First-principles data

compound & symmetry & theory & remark & formation energy from the elements [eV atom⁻¹] \\
\hline
Pb₄HgS₃Se₂ & R3m, rhombohedral & GGA-PBEsol & - & -0.4 \\
LaVSe4 & I41/a & r²SCAN & - & -1.2 \\
Re₃Se₂Te₄ & P6̄m2, hexagonal & r²SCAN & doubtful: it includes the strain energy of another functional's geometry & 0.1 \\
TlAsOF₄ & P2₁/c, monoclinic & r²SCAN & - & -2.1 \\
PdPt₅Ag₂ & I4/mmm, tetragonal & r²SCAN & - & 0.0 \\
Co8SiGe & P4/m & r²SCAN & - & -0.1 \\
Y₂₇SbN₂₆ & Fm3̄m, cubic & HSE & - & -1.7 \\
Ge₄P₅N₃ & R3, rhombohedral & PET-OMat-S (machine-learned potential) & - & 0.2 \\
Ba₂Pd₂SbAs & P6̄m2, hexagonal & r2SCAN+rVV10 & - & -1.0 \\
La₁₅YIn₄ & P4/mmm, tetragonal & r²SCAN & - & -0.3 \\
Ca₂LaNi & P4mm, tetragonal & HSE & doubtful: it includes the strain energy of another functional's geometry & -0.1 \\
Ag₅Bi & Cmmm, orthorhombic & r²SCAN & - & 0.1 \\
HgGaSi5As3 & P1 & r2SCAN+rVV10 & - & 0.0 \\
CaFeRuGe₂ & I4̄m2, tetragonal & r²SCAN & - & -0.4 \\
CaY2Au3 & P4/mmm & r²SCAN & - & -0.9 \\
NaBi(SeO₄)₂ & C2/m, monoclinic & r²SCAN & - & -1.1 \\